| formula | space group | system | theory | remark | highest phonon wavenumber at q = 0 (without LO–TO splitting) [1/cm] |
|---|---|---|---|---|---|
| BaSrTe2 | R-3m, rhombohedral | +3% [11-20] uniaxial strain | GGA-PBEsol | without LO-TO splitting | 131 |
| Sc2Fe2Al | Immm, orthorhombic | - | GGA-PBEsol | without LO-TO splitting | 362 |
| AgCu3S2 | Ibam, orthorhombic | - | r²SCAN | has imaginary modes; without LO-TO splitting | 431 |
| Ag2HgGeTe4 | I-4 | -0.75% biaxial strain in the (001) plane | GGA-PBEsol | without LO-TO splitting | 208 |